DFT results

Formula; Space group; Case; Method; Result
monoclinic ordered AcZrTa0.5Nb0.5O6; No. 3; -; PBE0; "calculated band gap with SOC 5.94 eV; ρ_calc 6.76 g/cm3; energy relative to competing phases 43 meV per atom"
orthorhombic TaMnRuPt; No. 47; -; r2SCAN; calculated band gap with SOC 0.00 eV
monoclinic Y4CTeSe2; No. 10; -; HSE06; calculated band gap with SOC 0.00 eV
orthorhombic LaPt2Cu3; No. 65; -; r2SCAN; calculated band gap with SOC 0.00 eV
monoclinic AgAuSbTe3; No. 11; -; HSE06; calculated band gap with SOC 0.00 eV
monoclinic CoPtSb6; No. 12; -; r2SCAN+rVV10; calculated band gap with SOC 0.00 eV
tetragonal VCuSn2; No. 129; -; r2SCAN; calculated band gap with SOC 0.00 eV
tetragonal SrIr2Si2; No. 139; -; r2SCAN; calculated band gap with SOC 0.00 eV
hexagonal Gd6FeBi2; No. 189; -; r2SCAN+rVV10; calculated band gap with SOC 0.00 eV
rhombohedral RhPt4; No. 166; -; r2SCAN; calculated band gap with SOC 0.00 eV
TiVWCo9; R3m; -; r2SCAN; calculated band gap with SOC 0.00 eV
Y0.208Sc1.792O3; No. 206; configurationally random alloy; HSE06; "calculated band gap with SOC 5.72 eV; calculated lowest direct bandgap 5.72 eV"
orthorhombic HfZr2NiRh2Al3; No. 38; -; r2SCAN; calculated band gap with SOC 0.00 eV
rhombohedral zirconium ditelluride; No. 166; -; HSE06; calculated band gap with SOC 0.00 eV
CuIn0.125Ga0.875Se2; No. 122; configurationally random alloy; HSE06; "calculated band gap with SOC 1.23 eV; calculated E_g bowing factor 0.16 eV"
Au2GaTe3; Cc; -; HSE06; calculated band gap with SOC 0.00 eV
tetragonal Sr2Pd4CuSn3; No. 115; -; r2SCAN; calculated band gap with SOC 0.00 eV
Cs6HfS4; P63mc; -; r2SCAN+rVV10; calculated band gap with SOC 0.00 eV
monoclinic Ge2SbSe3; No. 11; -; HSE06; calculated band gap with SOC 0.00 eV
tetragonal ordered Hg0.2Cd0.8O; No. 87; -; HSE06; calculated band gap with SOC 0.00 eV
Sr0.371Ba0.629O2; No. 139; configurationally random alloy; HSE06; "calculated band gap with SOC 4.26 eV; calculated E_g bowing factor -0.56 eV"
Ba2Eu2Sb2O; I4/mmm; -; r2SCAN+rVV10; calculated band gap with SOC 0.00 eV
Cd0.932Ge0.068Se; P63mc; random alloy; HSE06; calculated band gap with SOC 1.02 eV
orthorhombic Ta3MnRu2; No. 65; -; r2SCAN; calculated band gap with SOC 0.00 eV
monoclinic La4IrIn2; No. 12; -; r2SCAN; calculated band gap with SOC 0.00 eV
orthorhombic Pd5Pt6Sb; No. 71; -; r2SCAN; calculated band gap with SOC 0.00 eV
orthorhombic Ba5Sr2Au; No. 36; -; r2SCAN; calculated band gap with SOC 0.00 eV
FrInO; Cmce; -; HSE06; calculated band gap with SOC 0.00 eV
Au3SiBi; Pmn21; -; HSE06; calculated band gap with SOC 0.00 eV
tetragonal Ta2RhPd; No. 139; -; r2SCAN; calculated band gap with SOC 0.00 eV
tetragonal ScIr2Ga7; No. 139; -; r2SCAN; calculated band gap with SOC 0.00 eV
Cu0.75Ag0.25AlSe2; No. 122; configurationally random alloy; HSE06; "calculated band gap with SOC 2.21 eV; calculated E_g bowing factor 0.32 eV"